Calculated properties

When Ta₃SeI₃Br₄ (space group P3m1) is calculated with r²SCAN+rVV10, the 5d orbital population per Ta atom (occupied states) is 3.9, the occupied Ta 5d band centre relative to the VBM is -2.47 eV, the 4p orbital population per Se atom (occupied states) is 4.3, the occupied Se 4p band centre relative to the VBM is -3.17 eV, the 5p orbital population per I atom (occupied states) is 5.2 and the occupied I 5p band centre relative to the VBM is -2.82 eV.

When S vacancy in Cd3O2S (space group Cc) is calculated with HSE06 (remark: further charges may be stable), the charge-state transition level (+1/+2) referenced to the VBM is 1.09 eV, the charge-state transition level (+1/+2) under the CBM is 0.05 eV, the charge-state transition level (0/+1) referenced to the VBM is 1.13 eV and the charge-state transition level (0/+1) under the CBM is 0.01 eV.

We ran LDA on KSe₃ (space group C2) and found that its volume per atom is 28.3 Å3/atom.

We ran r²SCAN+U+rVV10 on TlMnAcBr₆ (space group P3̄1c) and found that its largest on-site spin moment (sphere-integrated) is 4.57 μ_B.

We ran r²SCAN on Nb₆CoRu (space group Pm3̄) and found that its theoretical bandgap is 0.00 eV.

When HoRuSi (space group Pnma) is calculated with r²SCAN, the 5d orbital population per Ho atom (occupied states) is 2.2, the occupied Ho 5d band center relative to the Fermi level is -2.47 eV, the 4d orbital population per Ru atom (occupied states) is 7.5, the occupied Ru 4d band center relative to the Fermi level is -2.28 eV, the 3p orbital population per Si atom (occupied states) is 2.8 and the occupied Si 3p band center relative to the Fermi level is -3.23 eV.

When Ti4NbCN4 (space group R3m) is calculated with PBEsol, the volume per atom is 9.7 Å3/atom.

When F on Cl's site in Hg2PBrCl (space group C2/m) is calculated with r²SCAN+rVV10 with HSE06 band edges, the charge-state transition level (-2/0) referenced to the VBM is 1.98 eV and the charge-state transition level (-2/0) under the CBM is 0.15 eV.